DFT results

Crystal; Symmetry; Case; Method; Remark; Result
monoclinic NbVC; C2/m, no. 12; (010) surface, 9.0 Å thick; DFT-PBEsol; -; density of states within about 0.2 eV of the Fermi level 0.683 states/eV per atom
monoclinic Li5PO5; C2/m, no. 12; -; HSE06+BSE; -; "binding energy of the lowest direct exciton 1.123 eV; energy of the lowest bright exciton 4.582 eV; refractive index at 589 nm with excitons 1.793"
tetragonal TbBi2O4I; P4/mmm, no. 123; -; DFT-r2SCAN; -; "vibrational free energy (50 K) 45 meV/atom; vibrational free energy (100 K) 41 meV/atom; vibrational free energy (200 K) 24 meV/atom; vibrational free energy (298 K) -2 meV/atom; vibrational free energy (600 K) -122 meV/atom; vibrational free energy (1000 K) -339 meV/atom"
GaN covered by Nb0.8Sr0.2O1.6N0.4; -; -; dielectric-dependent PBE0; a learned potential made the glass; calculated insulator gap 4.072 eV